formula; space group; functional; onset of direct absorption at 1 per μm [eV]; calculated onset above band gap [eV]; onset of direct absorption at 10 per μm [eV]; direct absorption at 589 nm [per μm]; efficiency of an ideal solar cell 0.5 μm thick by direct absorption [%]
orthorhombic Li2MnCl4; Imma, no. 74; r2SCAN+U shifted to the HSE06 gap; 5.97; 0.85; 6.81; 0.00; 0.0